| Compound | Space group | Method | Remark | Result |
|---|---|---|---|---|
| magnesium cadmium zinc selenide (MgCd2Zn3Se6) | Cm | GGA-PBEsol | - | unit cell volume (24 atoms) 595.6 Å³ |
| Sb2Ga3As5 | Cm | GGA-PBE | doubtful: the cells may differ in a second way, such as a distortion that only some of them made, so their differences needn't come from the stated change | unit cell volume 519.2 Å³; number of formula units Z 2; volume per atom 25.96 Å³ |